Within r2SCAN, Y2Cu4GaAl3 (#115) is found to have a reflectivity (450 nm) of 43 %, a reflectivity (550 nm) of 38 %, a reflectivity (633 nm) of 68 % and a reflectivity (650 nm) of 70 %.
Within r2SCAN, Ni5Cu2Zn5 (#12) is found to have an ε2 at 0.5 eV excluding the intraband (Drude) term of 93, an ε2 at 0.75 eV excluding the intraband (Drude) term of 50, an ε2 at 1 eV excluding the intraband (Drude) term of 33, an ε2 at 1.25 eV excluding the intraband (Drude) term of 27, an ε2 at 1.5 eV excluding the intraband (Drude) term of 20 and an ε2 at 2 eV excluding the intraband (Drude) term of 14.
FeAlF5 (Immm) was studied in r2SCAN+U, where its crystal density equals 3.57 g cm⁻³.
Zr3NiPd3As4 (#6) was studied in r2SCAN, where its principal component of the electric field gradient at the nickel site equals -1.01 ×10²¹ V/m², its EFG asymmetry parameter η at the Ni site equals 0.49, its absolute value of the nuclear quadrupole coupling constant of nickel equals 3.94 MHz and its highest Ni NQR frequency equals 2.05 MHz.
MgAl2O4(110) (Fd-3m)/GeTe(110) (Fm-3m), fit 2 was studied in r2SCAN+rVV10, where its work of separation W_sep equals 0.907 J/m², its minimum atom–atom distance between film and substrate equals 1.87 angstrom and its interfacial dipole energy equals 0.177 eV.
BaSiTeO6 (#149) was studied in r2SCAN (remark: signs depend on the cell's orientation), where its piezoelectric matrix element d14 (strain-charge form) equals -5.4 pC/N and its piezoelectric matrix element d22 (strain-charge form) equals -2.2 pC/N.
C14 SrMg2 (10-11) (terminated by a half layer of Mg, with Mg and Sr beneath) was studied in r2SCAN, where its E_vac − EF equals 2.71 eV.
CdI3 (#5) was studied in r2SCAN+rVV10, where its elastic stiffness C11 equals 24.1 GPa, its elastic stiffness C12 equals 4.9 GPa, its elastic stiffness C13 equals 6.7 GPa, its elastic stiffness C22 equals 21.2 GPa, its elastic stiffness C23 equals 8.5 GPa and its elastic stiffness C33 equals 11.7 GPa.
Within r2SCAN+D3(BJ), a neutral vacant lead site (VPb) in La2PbCl2 (#164) (supercell size: 30 atoms) (remark: doubtful) is found to have a net spin magnetic moment per cell of 0.221 Bohr magnetons and a maximum site-projected spin moment of 0.017 Bohr magnetons.
Within r2SCAN+rVV10 with HSE06 band edges, dysprosium incorporated on the zinc sublattice (DyZn) in ordered ZnTe0.25Se0.75 (#160) (at (0, 0, 0.75), Wyckoff 3a) (remark: 4f levels left out) is found to have a (+/0) defect level above the top of the valence band of 1.50 eV and a donor ionization energy (+/0) of 0.02 eV.
Within r2SCAN and r2SCAN+rVV10, TiP2Se6 (#146) (remark: signs depend on the cell's orientation) is found to have a Pockels coefficient r22 of -2.68 pm/V, a Pockels coefficient r33 of -1.51 pm/V, a Pockels coefficient r41 of 0.46 pm/V, a Pockels coefficient r13 of 0.13 pm/V, a Pockels coefficient r11 of -0.09 pm/V and a Pockels coefficient r51 of 0.08 pm/V.
Within Boltzmann equation in PET-MAD, on a structure that the potential relaxed and DFT didn't, BeSO4 (#82) (temperature: 300) is found to have an average phonon thermal conductivity at room temperature from Boltzmann transport with an ML potential of 15.95 W/mK, a lattice contribution to the thermal conductivity at room temperature, maximum over all directions (Boltzmann transport, machine-learnt potential) of 16.90 W/mK, a κL along the lowest-κ direction at room temperature (MLIP, BTE) of 14.05 W/mK, a max/min LTC anisotropy at room temperature (MLIP-BTE) of 1.20, a direction-averaged LTC in the isotopically pure limit at room temperature (MLP-based phonon BTE) of 15.98 W/mK and an average fractional linewidth Γ/ω at room temperature from the phonon BTE with an ML potential of 1.26 %.
Within r2SCAN, Pd4ZnIn3 (#123) is found to have an ε2 at 0.5 eV excluding the intraband (Drude) term of 79, an ε2 at 0.75 eV excluding the intraband (Drude) term of 21, an ε2 at 1 eV excluding the intraband (Drude) term of 8.3, an ε2 at 1.25 eV excluding the intraband (Drude) term of 4.3, an ε2 at 1.5 eV excluding the intraband (Drude) term of 2.6 and an ε2 at 2 eV excluding the intraband (Drude) term of 3.6.
Ca2MgO3 (#164) was studied in PBEsol (remark: without LO-TO splitting), where its highest phonon wavenumber at q = 0 (without LO–TO splitting) equals 556 cm-1.
Within r2SCAN+U, Mn3B7O13Br (#219) is found to have an electron occupation of the 3d subshell per manganese atom of 5.2, a centroid of the occupied Mn 3d PDOS (E_VBM = 0) of -2.57 eV, an electron occupation of the 2p subshell per boron atom of 1.1, a centroid of the occupied B 2p PDOS (E_VBM = 0) of -6.87 eV, an electron occupation of the 2p subshell per oxygen atom of 5.0 and a centroid of the occupied O 2p PDOS (E_VBM = 0) of -4.66 eV.
Within PBEsol, aluminum incorporated on the cobalt sublattice (AlCo) in Zr5CoPb3 (#193) (1/4 substitution) is found to have a ΔE_sub of -0.43 eV.
Within r2SCAN+rVV10, FeNbS5 (P21/m) (at 600 K) (remark: metallic, and in good metals electrons carry most of the heat; the lattice part leaves out scattering by electrons, so may be too high) is found to have an a-axis phonon thermal conductivity κph of 1.1 W/mK, a phonon thermal conductivity along b of 5.2 W/mK and a phonon thermal conductivity parallel to c of 1.1 W/mK.
Within r2SCAN, AuSn2 (#140) is found to have a heat of formation of 0.04 eV/atom. Measurements on AuSn2 (ε, Pbca) find a formation enthalpy of -42.43 kJ/mol (273 K).
AgCu2O4 (#88) was studied in r2SCAN, where its reflectivity (450 nm) equals 55 %, its reflectivity (550 nm) equals 43 %, its reflectivity (633 nm) equals 38 % and its reflectivity (650 nm) equals 37 %.
Mn3FeAl4 (#139) was studied in r2SCAN, where its heat of formation equals -0.30 eV/atom.
Gd6Al2GeS14 (P3) was studied in r2SCAN, where its principal component of the electric field gradient at the germanium site equals -1.09 ×10²¹ V/m², its EFG asymmetry parameter η at the Ge site equals 0.00, its absolute value of the nuclear quadrupole coupling constant of germanium equals 5.19 MHz and its highest Ge NQR frequency equals 0.864 MHz.
Within r2SCAN, WMoPt2 (P4/mmm) is found to have a crystal density of 18.26 g cm⁻³, a mean nearest-neighbour distance of 2.717 angstrom, an a-axis lattice constant of 2.717 angstrom, a c of 8.255 angstrom and an average distance from the Pt site to its 12 nearest neighbors of 2.785 angstrom.
Within r2SCAN, BaSnNb2O8 (#12) is found to have a compression modulus of 42 GPa.
C12H38B4N2O6 (P-1) was studied in r2SCAN+rVV10, where its electron effective mass along a direction 3° from [10−1] equals 1.4 m₀, its electron effective mass along a direction 6° from [111] equals 1.6 m₀ and its me* at 18° from b equals 3.3 m₀.